Calculated properties

r²SCAN+SOC gives Mn$_3$PtTe$_8$ [R-3m] a magnetocrystalline anisotropy energy per unit volume of 2.87 MJ/m³, a MAE of 1.9 meV per magnetic atom, a magnetocrystalline anisotropy field μ₀H_A of 22 T, a hardness parameter κ of 5.69, an upper bound on (BH)_max of 22 kJ/m³ and a spin magnetization of 0.33 T.